DFT results

At the r2SCAN level, monoclinic Co4RhPt3 in C2/m, no. 12 shows a volume of the conventional unit cell (Z = 2) of 210.6 Å³ and a volume per atom of 13.16 Å³.
At the r2SCAN level, TlThF5 in P21/c shows a unit-cell volume of 461.4 Å³, a number of atoms in the cell of 28 and a volume per atom of 16.48 Å³.
At the r2SCAN level, orthorhombic TiNb2C3 in Immm, no. 71 shows a unit cell volume of 130.8 Å³ and a number of formula units Z of 2.
At the AM05 level, tetragonal In2Sb4O8BrCl in I4/mmm, no. 139 shows a unit-cell volume (32 atoms) of 496.7 Å³.